At the r2SCAN meta-GGA level, SiGe (110) contacted by NiSi shows an interface energy per unit area of 1.34 J/m2.
At the r2SCAN meta-GGA level, BaPd<sub>2</sub>GaAl<sub>2</sub> intermetallic in No. 63 shows a Drude plasma frequency of 3.37 eV, a root-mean-square Fermi velocity of 4.43 ×10⁵ m/s, a ρλ of 21.1 ×10⁻¹⁶ Ω m², a lowest free-carrier plasma energy of 3.10 eV, a maximum plasma energy ħω_p of 3.59 eV and an electrical resistivity times electron mean free path (ρ·λ) for transport along the best axis of 15.7 ×10⁻¹⁶ Ω m².
According to HSE06 hybrid DFT, NbHBr<sub>6</sub> in No. 2 has a calculated minimum direct energy gap of 2.27 eV and a calculated E<sub>g</sub> (with SOC) of 2.15 eV.
At the r2SCAN+rVV10 level, P21/c Pt5Se4(001) on Pm-3m KMgH3(110) (remark: this method failed a lab check: work of separation) shows a work of separation W<sub>sep</sub> of 1.15 J/m2.
At the TPSS level, TaWIr<sub>6</sub> intermetallic in No. 187 shows a density of states within about 0.2 eV of the Fermi energy of 0.466 states/eV per atom.
According to r2SCAN meta-GGA, EuAuIn<sub>4</sub> intermetallic in No. 63 has a formation energy of -0.48 eV atom⁻¹.
At the r2SCAN+rVV10 level, the titanium tantalum selenide TiTaSe<sub>4</sub> in No. 10 shows a d<sub>NN</sub>(Ti–Se) of 2.56 Å and a d<sub>NN</sub>(Ta–Se) of 2.57 Å.
According to r2SCAN+SOC, hole carriers in lead telluride in No. 194 (remark: The undoped crystal's own electrons and holes change the coefficient by 10 μV/K or more up to 10²⁰ per cm³ at 300 K, up to 10²¹ at 600 K and up to 10²¹ at 900 K, and the second set's often at heavier doping and lower temperature too. Those values hang on the overlap, and on giving electrons and holes the same relaxation time. r2SCAN can close a real gap. HSE06 gives these bands no gap) has a Seebeck coefficient (1e+18 cm⁻³ doping, 600 K) of 8 uV/K, a Seebeck coefficient (1e+19 cm⁻³ doping, 600 K) of 15 uV/K, a Seebeck coefficient (1e+20 cm⁻³ doping, 600 K) of 73 uV/K and a Seebeck coefficient (1e+21 cm⁻³ doping, 600 K) of 116 uV/K.
According to r2SCAN with HSE06 band edges, Li on Zn's site in Zn3WN4 in Pmn21 (site 2a at 0 0.17 0, in equilibrium with the phases into which the crystal would decompose) has an E<sub>form</sub> (E<sub>F</sub> at midgap) of 1.18 eV.
At the DFT (PBEsol) level, Nb<sub>5</sub>Re intermetallic in No. 123 shows an average volume per atom of 16.9 Å^3/atom.
At the r2SCAN meta-GGA level, substitutional In on the Ge site (In<sub>Ge</sub>) (site 2 of 7) in yttrium germanide Y<sub>4</sub>Ge<sub>7</sub> in No. 4 (1 of 28 replaced) shows a ΔE<sub>sub</sub> of 0.59 eV.
According to r2SCAN meta-GGA, La<sub>3</sub>RhPd intermetallic in No. 14 has a formation energy of -0.68 eV atom⁻¹.
According to r2SCAN+rVV10, P42/mnm CrO2(110) on R-3m B6As(10-11) (remark: this method failed a lab check: work of separation) has a work of separation W<sub>sep</sub> of 2.67 J/m2.
At the r2SCAN meta-GGA level, Ca4MgZnIn2 in R-3m shows an electronic DOS at the Fermi energy of 0.43 per eV per atom.
At the r2SCAN+rVV10 level, RbSH·H<sub>2</sub>O in No. 36 shows an E_above_hull of 14 meV atom⁻¹, a cohesive energy of the solid of 3.28 eV atom⁻¹ and a mass density of 2.37 g cm⁻³.
According to HSE06 hybrid DFT, the strontium manganese rhodium phosphide SrMnRhP<sub>2</sub> in No. 119 (remark: without LO-TO splitting) has a highest optical phonon frequency at Γ of 410 cm⁻¹.